Simulation summary

MnRh2Ir in I4/mmm by DFT (r2SCAN) → bare conduction-electron plasma energy E$_{p}$ 4.51 eV, minimum Drude plasma frequency over polarization directions 2.32 eV, plasmonic FOM (−Re ε/Im ε) at 633 nm 0.23, solar absorptivity of the opaque material 29 %, luminous transmittance T$_{lum}$ for a 10 nm thin film 9 %, width of the hyperbolic frequency range 0.00 eV
(H3O)F in Pnma by r2SCAN+rVV10 → shear modulus 12.2 GPa, modulus of elasticity in tension 30.6 GPa, transverse contraction ratio 0.26, mass density 1.74 g cm⁻³, bulk modulus −V(∂P/∂V) 16.1 GPa, universal elastic anisotropy (A$_{U}$) 2.7
CePa4O10 in I4/mmm by DFT (r2SCAN) → shortest Pa–O distance 2.29 Å, shortest Ce–O distance 2.44 Å
Th3P4-type hafnium(IV) nitride, N$_{\mathrm{i}}$ defect by r2SCAN with HSE06 band edges → zero-phonon transition energy for electron capture by the q = 0 defect 1.30 eV, reorganization energy for electron capture by the q = 0 defect 0.57 eV, average vibrational quantum for electron capture by a centre of charge 0 82 meV, lower bound on the Huang–Rhys factor S for electron capture in charge state 0 7.0, classical nonradiative multiphonon (NMP) barrier for electron capture in charge state 0 0.24 eV, emission peak energy for radiative electron capture in charge state 0 0.73 eV
Ni$_{12}$TaTi$_{3}$ in P4/mmm by DFT (r2SCAN) → E$_{form}$ -0.38 eV per atom
Bi$_{4}$Ga$_{5}$O$_{18}$Rh$_{3}$ in P2 by DFT (r2SCAN) → theoretical band-gap energy 1.23 eV
Bi$_{2}$Ga$_{4}$O$_{9}$ in Pbam by B3LYP → isotropic shear modulus 55.5 GPa, isotropic modulus of elasticity E 139 GPa, orientation-averaged Poisson's ratio 0.256, single-crystal elastic constant C11 141 GPa, single-crystal elastic constant C12 66.8 GPa, single-crystal elastic constant C13 52.0 GPa
Al$_{2}$BiSb in Pna2$_{1}$ by r2SCAN+rVV10 → mass density 5.25 g cm⁻³, signed distance to the hull of all other phases (positive above) 23 meV/atom, E$_{coh}$ 3.30 eV per atom
half-Heusler AuSnTm by DFT (r2SCAN) → shortest Au–Sn distance 2.87 Å, shortest Tm–Au distance 2.87 Å
LaRh$_{2}$Zr in P4/mmm by DFT (r2SCAN) → wavelength at the reflectance minimum 440 nm, minimum reflectance of the dip 40 %
Bi$_{2}$Pu in Cmcm by r2SCAN+rVV10 → DOS at E$_{F}$ with SOC 1.13 per eV per atom
GdK$_{3}$O$_{8}$V$_{2}$ in P2$_{1}$/m by r2SCAN shifted to the HSE06 gap → n$_{∞}$ 1.86, optical dielectric constant 3.47, refractive index at a wavelength of 589 nm 1.90, static electronic birefringence 0.020, optical anisotropy Δn (589 nm) 0.021, Abbe number V$_{d}$ 31
FeSi$_{2}$Ti$_{2}$ in P4/mbm by DFT (PBEsol) → mean atomic volume 13.6 Å^3/atom
MnSe$_{4}$SnZn in Imma by DFT (r2SCAN) → C11 94.4 GPa, C12 29.5 GPa, C13 50.2 GPa, C22 115 GPa, C23 54.8 GPa, C33 85.9 GPa
SrGd2Co2O7 in P21 by r2SCAN+U → shear modulus 61.4 GPa, modulus of elasticity in tension 163 GPa, transverse contraction ratio 0.32, mass density 7.21 g cm⁻³, bulk modulus −V(∂P/∂V) 154 GPa, universal elastic anisotropy (A$_{U}$) 0.37
CrO$_{6}$Pu in C2 by r2SCAN+rVV10 → depth of the monolayer conduction band minimum below the vacuum level 6.61 eV, net moment μ$_{net}$ of the free-standing layer 2 μB per formula unit, single-layer thickness (outermost atoms, center to center) 2.55 Å, repeat distance per layer in the bulk 4.22 Å, shortest interlayer contact distance d$_{min}$ 2.79 Å